crystal & symmetry & method & result \\
\hline
HgMg$_4$Se$_5$ & R3m & DFT-r2SCAN & calculated density 4.27 g/cm3; ΔE vs. competing phases 12 meV per atom; cohesive energy 3.21 eV per atom \\
In2GePo & I-42d & r2SCAN+rVV10 & calculated density 6.32 g/cm3; ΔE vs. competing phases 23 meV per atom; cohesive energy 3.07 eV per atom; N(E$_F$) 0.00 per eV per atom \\
MnFe6In3GaGeO18 & Pnn2 & r2SCAN+U & calculated density 5.75 g/cm3; ΔE vs. competing phases 63 meV per atom \\
SrIn$_2$O$_4$ (strontium indate) & Fd$\bar{3}$m & r2SCAN+rVV10 & calculated density 6.02 g/cm3; ΔE vs. competing phases 81 meV per atom; cohesive energy 4.89 eV per atom \\
BeHgSn2As4 & I-4 & DFT-r2SCAN & calculated density 6.149 g/cm3; mean distance to the closest neighbouring atom 2.421 angstrom; lattice parameter a 5.850 angstrom; unit-cell edge length c 11.79 angstrom; mean distance between the mercury site and the 4 closest atoms 2.628 angstrom \\
GaMo & Pm$\bar{3}$m & DFT-r2SCAN & calculated density 9.238 g/cm3; mean distance to the closest neighbouring atom 2.684 angstrom; lattice parameter a 3.100 angstrom; d$_{min}$(Mo–any atom) 2.684 angstrom \\
GaMg$_2$O$_6$V & R3 & DFT-PBEsol & calculated density 4.425 g/cm3; mean distance to the closest neighbouring atom 1.867 angstrom; lattice parameter a 5.024 angstrom; unit-cell edge length c 13.66 angstrom; mean distance between the gallium site and the 3 closest atoms 1.875 angstrom \\
MnTaV2O8 & Cmmm & r2SCAN+U & calculated density 6.19 g/cm3 \\